According to GGA-PBEsol, tetragonal NaLiSO4 (space group I-4) has an elastic stiffness constant C33 of 46.01 GPa, an elastic stiffness constant C44 of 14.47 GPa, an isotropic Poisson ratio (VRH) of 0.342, a longitudinal wave velocity of the polycrystalline aggregate of 5.012 km s⁻¹, a polycrystalline transverse sound velocity of 2.456 km s⁻¹ and a θD from elastic constants of 343.7 K. At the r²SCAN level, monoclinic CaPd3Te (space group P2_1/m) shows a DOS(EF) (with SOC) of 0.43 per eV per atom. At the PET-OMat-S (machine-learned potential) level, trigonal In2AlN2Sb (space group P3m1) (remark: without LO-TO splitting) shows a highest Γ-point phonon frequency of 772 cm-1. At the r2SCAN with HSE06's shift level, amorphous Si50B31Ti19 oxide (remark: a learned potential made the glass) shows a calculated Eg (Tauc) of 5.065 eV and an optical constant n at 633 nm of 1.594. According to r²SCAN, orthorhombic Na2Te2O7 (space group Imma) has a calculated direct band gap of 1.62 eV and a calculated Eg^SOC of 1.62 eV. At the r2SCAN+U+rVV10 level, In2CrF5 (space group P-1) shows a minimum Cr–F interatomic distance of 1.90 Å and a minimum In–F interatomic distance of 2.37 Å. According to r²SCAN, trigonal Ti2V5W5 (space group P3m1) has a 3d-projected electron count per Ti site in the occupied bands of 2.9, an EF-referenced center of mass of the occupied Ti 3d partial DOS of -1.65 eV, a 3d-projected electron count per V site in the occupied bands of 3.9, an EF-referenced center of mass of the occupied V 3d partial DOS of -1.47 eV, a 5d-projected electron count per W site in the occupied bands of 5.1 and an EF-referenced center of mass of the occupied W 5d partial DOS of -2.21 eV. According to r²SCAN, ScZrC (space group P21/c) has an unscreened intraband plasma energy of 2.77 eV, a lowest principal unscreened plasma frequency of 1.73 eV, a first (lowest) plasmon energy of 15.40 eV, an αs (opaque sample) of 53 %, a visible light transmittance of a 10 nm film of 46 % and a hyperbolic bandwidth of 0.00 eV. At the r²SCAN level, a (010)-oriented orthorhombic Y2Si2O7 surface (space group Pnma) (Y termination above 2 O, from the bulk band edges) shows a surface ionization potential of 4.51 eV. At the r2SCAN+U level, rhombohedral NiRhF6 (space group R-3) (remark: without LO-TO splitting) shows a highest Γ-point phonon frequency of 601 cm-1. At the r²SCAN level, cubic In3AlSb4 (space group P-43m) shows a temperature coefficient of the valence band edge at room temperature (fixed lattice) of 0.14 meV/K, a zero-point renormalization of the valence band maximum at fixed lattice parameters of 14 meV and a fixed-lattice ΔE_VBM(300 K) of 47 meV. According to r²SCAN, monoclinic CuMg2V2O8 (space group P2_1/c) (calculated at 600 K) has a phonon thermal conductivity in the a direction inside one 100 nm grain of 2.7 W/m-K, a phonon thermal conductivity in the b direction inside one 100 nm grain of 2.8 W/m-K and a lattice contribution to the thermal conductivity along c within one grain of size 100 nm of 2.6 W/m-K.